Computed values

## SrScGe (P4/nmm)
r²SCAN results
remark: metallic, and in good metals electrons carry most of the heat
B/G: 1.38
longitudinal sound velocity v<sub>L</sub>: 4.64 km/s
transverse speed of sound: 2.82 km/s
v<sub>m</sub>: 3.11 km/s
Debye temperature: 307 K
lower limit of lattice thermal conductivity: 0.63 W/(m K)